Simulation summary

In2Al2PBi3 [P-4m2] by r²SCAN -> elastic constant C44 30.52 GPa, Poisson's ratio (Hill average) 0.281, longitudinal speed of sound in a polycrystal 3.578 km/s, transverse speed of sound in a polycrystal 1.975 km/s, elastic Debye temperature 206.6 K